DFT results

Task: estimate the PW91 result for cubic scandium mononitride.
Answer: unit cell volume 92.04 Å³ and number of formula units Z 4

Q: What does r2SCAN+rVV10 give for Cs3HIBr (space group P21/m, monoclinic)?
A: The conventional cell volume (Z = 2) is 512.0 Å³.

Q: What does r²SCAN give for GaInCu2Pt4 (space group I4/mmm, tetragonal)?
A: The cell volume is 236.3 Å³ and the number of formula units Z is 2.

Task: estimate the PET-OMAD-S (machine-learned potential) result for MgS (space group F-43m).
Answer: volume of the conventional unit cell 180.4 Å³ and number of atoms in the cell 8

Task: estimate the MACE-MPA-0 (machine-learned potential) result for Zn4AgAu2 (space group R-3m, rhombohedral).
Answer: volume of the unit cell (hexagonal axes) 364.6 Å³, number of atoms in the cell 21 and volume per atom 17.36 Å³

Q: What does MACE-MPA-0 (machine-learned potential) give for PbMn5SeTe5 (space group P3m1)?
A: The unit cell volume (12 atoms) is 404.9 Å³.

Q: What does GGA-PBE give for cesium hexafluorotantalate(V) (space group Fm-3m, cubic)?
A: The unit cell volume is 985.3 Å³, the number of atoms in the cell is 32 and the volume per atom is 30.79 Å³.

Q: What does PBE+D3 give for AlBNP (space group P-6m2, hexagonal)?
A: The unit cell volume (Z = 1) is 58.98 Å³.

Q: What does LDA give for AgAuCa2 (space group P4/mmm, tetragonal)?
A: The unit-cell volume (Z = 1) is 88.41 Å³ and the volume per atom is 22.10 Å³.

Q: What does r2SCAN+rVV10 give for Li4TlBr5 (space group P3m1)?
A: The unit-cell volume (20 atoms) is 553.4 Å³.

Q: What does TM give for LiF2H (space group P63/mmc, hexagonal)?
A: The unit cell volume is 65.07 Å³ and the number of atoms in the cell is 8.

Q: What does GGA-PBEsol give for BC8 elemental silicon?
A: The volume of the conventional unit cell is 288.1 Å³ and the number of atoms in the cell is 16.